First-principles data

Formula & Symmetry & Theory & Result \\
\hline
α-PbO2-type zinc(II) fluoride & - & r²SCAN & b-axis hole effective mass 3.0 m0; hole mass along the a-axis 5.0 m0; m$_h$* along c 9.0 m0 \\
Na3ErSc2Se6 & C2/m & r²SCAN & b-axis hole effective mass 0.45 m0; hole mass along the a-axis 0.45 m0; effective mass of holes along c* 4.3 m0 \\
Fe10O11F9 & P1 & r2SCAN+U & hole mass along an axis tilted 11° from [1−10] 0.41 m0; hole mass along an axis tilted 11° from [110] 5.4 m0 \\
trigonal Nb$_2$Ba$_4$O$_9$ & P-3m1 & r²SCAN & valence-band hole effective mass within the ab plane 2.3 m0; m$_h$* along c 27 m0 \\
orthorhombic Fe$_3$Ba$_4$S$_6$F$_4$ & Pnma & r²SCAN & hole mass along the a-axis 1.4 m0 \\
KNbO(P2O7) & P21/c & r²SCAN & hole effective mass at 6 degrees from the crystallographic a direction 8.2 m0; b-axis hole effective mass 31 m0; hole effective mass at 6 degrees from the direction perpendicular to the ab plane 39 m0 \\
trigonal Ag$_2$CaSrP$_2$ & P-3m1 & r²SCAN & valence-band hole effective mass within the ab plane 0.13 m0; m$_h$* along c 0.86 m0 \\
hexagonal LaBaSi$_4$N$_7$ & P6$_3$mc & r²SCAN & valence-band hole effective mass within the ab plane 5.0 m0; m$_h$* along c 1.0 m0 \\
monoclinic In$_2$Na$_2$Te$_3$Se & C2 & r2SCAN+rVV10 & hole effective mass at 6 degrees from the crystallographic a direction 0.34 m0; b-axis hole effective mass 1.2 m0; hole effective mass at 6 degrees from the direction perpendicular to the ab plane 1.3 m0 \\
monoclinic TlK$_3$Cs$_2$Cl$_6$ & C2/m & r2SCAN+rVV10 & hole mass along an axis tilted 19° from [10−1] 3.2 m0; hole mass along an axis tilted 23° from [101] 5.7 m0; b-axis hole effective mass 8.9 m0 \\
tetragonal Bi$_3$Sr$_5$H & I4/mcm & r2SCAN+rVV10 & valence-band hole effective mass within the ab plane 0.46 m0; m$_h$* along c 20 m0 \\
trigonal Nb$_3$SI$_3$Br$_4$ & P3m1 & r2SCAN+rVV10 & valence-band hole effective mass within the ab plane 6.3 m0; m$_h$* along c 9.5 m0 \\